First-principles data

Cu-Au-Zn compound CuAu$_2$Zn (space group P4mm) by DFT (LDA) => electronic density of states near the Fermi level (within about 0.2 eV) 0.271 states/eV per atom, Fermi velocity averaged over the Fermi surface 11.35 10⁵ m/s
LaCo2B2 (space group I4/mmm), on the lattice of LaTi2B2 by DFT (r2SCAN) => electronic density of states near the Fermi level (within about 0.2 eV) 0.883 states/eV per atom
Ti-Co-Ir compound Ti$_3$Co$_2$Ir$_3$ (space group P$\bar{6}$2m), under uniaxial strain of -3.6% in the [0001] direction by HISS => electronic density of states near the Fermi level (within about 0.2 eV) 0.694 states/eV per atom, E$_{strain}$ 20.32 meV/atom, uniaxial stress σ (positive in tension) -13.95 GPa
TaBSe (space group R-3m) by DFT (LDA) => electronic density of states near the Fermi level (within about 0.2 eV) 0.205 states/eV per atom